We ran r²SCAN on Au2PdGa [P4/mmm] and found that its states at the Fermi level per eV per atom of its element (Au 5d) is 0.17, its states at the Fermi level per eV per atom of its element (Pd 4d) is 0.53, its states at the Fermi level per eV per atom of its element (Ga 4s) is 0.092 and its states at the Fermi level per eV per atom of its element (Ga 4p) is 0.72.
When KRhPaS3 [Cmcm] is calculated with r²SCAN, the states at the Fermi level per eV per atom of its element (Rh 4d) is 0.53, the states at the Fermi level per eV per atom of its element (Pa 6d) is 0.032, the states at the Fermi level per eV per atom of its element (Pa 5f) is 0.17 and the states at the Fermi level per eV per atom of its element (S 3p) is 0.065.
We ran r²SCAN on BaLaIrO6 [P312] and found that its states at the Fermi level per eV per atom of its element (Ba 5d) is 0.12, its states at the Fermi level per eV per atom of its element (La 5d) is 0.081, its states at the Fermi level per eV per atom of its element (La 4f) is 0.046, its states at the Fermi level per eV per atom of its element (Ir 5d) is 1.74 and its states at the Fermi level per eV per atom of its element (O 2p) is 0.53.
When CrHf2S4 [C2/m] is calculated with r²SCAN, the states at the Fermi level per eV per atom of its element (Cr 3d) is 0.41, the states at the Fermi level per eV per atom of its element (Hf 5d) is 0.58 and the states at the Fermi level per eV per atom of its element (S 3p) is 0.087.
When Tb3Au5Zn [Cmcm] is calculated with r²SCAN, the states at the Fermi level per eV per atom of its element (Tb 5d) is 1.12, the states at the Fermi level per eV per atom of its element (Au 5d) is 0.060 and the states at the Fermi level per eV per atom of its element (Zn 3d) is 0.009.
When Cu4Zn2Ge [Cmmm] is calculated with r²SCAN, the states at the Fermi level per eV per atom of its element (Cu 3d) is 0.11, the states at the Fermi level per eV per atom of its element (Zn 3d) is 0.007, the states at the Fermi level per eV per atom of its element (Ge 4s) is 0.051 and the states at the Fermi level per eV per atom of its element (Ge 4p) is 0.53.
When Mg3Sn5 [P4/mmm] is calculated with r²SCAN, the states at the Fermi level per eV per atom of its element (Sn 5s) is 0.076 and the states at the Fermi level per eV per atom of its element (Sn 5p) is 0.53.
We ran r²SCAN on La2IrAu [P2_1/m] and found that its states at the Fermi level per eV per atom of its element (La 5d) is 0.84, its states at the Fermi level per eV per atom of its element (La 4f) is 0.077, its states at the Fermi level per eV per atom of its element (Ir 5d) is 0.18 and its states at the Fermi level per eV per atom of its element (Au 5d) is 0.052.